Computed values

RhCaBa2O6 in Fm-3m; DFT (r2SCAN); G: 62.2 GPa; Young's modulus: 159 GPa; ν: 0.28; density: 5.87 g/cm3; bulk modulus under hydrostatic loading: 119 GPa; universal elastic anisotropy index: 0.27
ordered Hf0.5Ti2.5N2 in C2/m; DFT (r2SCAN); G: 126 GPa; Young's modulus: 315 GPa; ν: 0.26; density: 6.68 g/cm3; bulk modulus under hydrostatic loading: 216 GPa; universal elastic anisotropy index: 0.28